Calculated properties

formula, space group, functional, remark, result
C2H6IN, "Pbca, no. 61", r2SCAN+D3(BJ), -, unit cell volume 982.0 Å³; number of atoms in the cell 80; volume per atom 12.28 Å³
La2WO6 (lanthanum tungsten oxide), "P212121, no. 19", PBEsol, -, unit cell volume 525.1 Å³; number of formula units Z 4
HfGe5N4O6, Cm, MACE-MPA-0+D3(BJ) (machine-learned potential), -, unit cell volume 366.7 Å³; number of atoms in the cell 32
LaAc3Fe4O12 (lanthanum actinium iron oxide), "P42/nmc, no. 137", HSE06, -, unit cell volume (40 atoms) 500.8 Å³; volume per atom 12.52 Å³
HfSe2I2, "P-1, no. 2", r2SCAN+D3(BJ), -, unit cell volume (10 atoms) 319.9 Å³
NaNSiO, "R3m, no. 160", revPBE, -, "unit cell volume (hexagonal axes, Z = 3) 226.8 Å³"
In3V3N8 (indium vanadium nitride), "P-6, no. 174", PBE, -, unit cell volume 212.8 Å³; number of atoms in the cell 14
In3Al2As5, Cm, PBEsol, -, unit cell volume 518.4 Å³; number of formula units Z 2; volume per atom 25.92 Å³
Al2In4N3AsP2, "R3, no. 146", PBEsol, -, unit cell volume (hexagonal axes) 660.2 Å³; number of formula units Z 3
EuCrO3 (europium chromium oxide), "Pnma, no. 62", r2SCAN, not the ground state, unit cell volume (Z = 4) 223.7 Å³
GdHTe, P63/mmc, r2SCAN, -, unit cell volume (6 atoms) 121.5 Å³
Zr4NbRu5 intermetallic, "P4/mmm, no. 123", r2SCAN, -, unit cell volume 169.6 Å³; number of atoms in the cell 10